Formula & Symmetry & System & Functional & Result & measured \\
\hline
HoCuIn & P-62m, hexagonal & - & r²SCAN & elastic constant C11 147 GPa; elastic constant C12 40.9 GPa; elastic constant C13 74.9 GPa; elastic constant C33 102 GPa; elastic constant C44 70.1 GPa & - \\
IrO3 & R-3c, rhombohedral & - & r²SCAN & bulk modulus 131 GPa & - \\
γ-La & - & - & r²SCAN & normalized volume derivative of the magnetic moment, (V/M)(dM/dV) -0.20; B 26.1 GPa & La (P63/mmc): bulk modulus 24.3 GPa (298 K, isothermal) \\
half-Heusler TaIrGe & - & - & mBJ & mh* (harmonic average over directions) 0.668 m₀ & - \\
monoclinic SiP2O7 & P21/c & - & r²SCAN & phonon contribution to the Helmholtz free energy (T = 50 K) 110 meV per atom; phonon contribution to the Helmholtz free energy (T = 100 K) 109 meV per atom; phonon contribution to the Helmholtz free energy (T = 200 K) 105 meV per atom; phonon contribution to the Helmholtz free energy (T = 298 K) 96 meV per atom; phonon contribution to the Helmholtz free energy (T = 600 K) 40 meV per atom; phonon contribution to the Helmholtz free energy (T = 1000 K) -83 meV per atom & - \\
K3ZnH5 & I4/mcm, tetragonal & - & HSE & calculated energy band gap 4.8 eV & - \\
VMoF6 & R-3 & +2.25% uniaxial strain along [11-20] & r²SCAN & cell volume per atom 13 Å³ per atom & - \\
CrFeIr2 & P4/mmm, tetragonal & - & r²SCAN & ħω_p (intraband, unscreened) 4.29 eV; unscreened plasma energy (minimum over polarisation directions) 3.86 eV; Q_LSP (−ε′/ε″) at 633 nm 0.00; total solar absorptance of an opaque surface 35 %; light transmittance τv of a 10 nm layer 9 %; hyperbolic spectral bandwidth Δ(ħω) 0.00 eV & - \\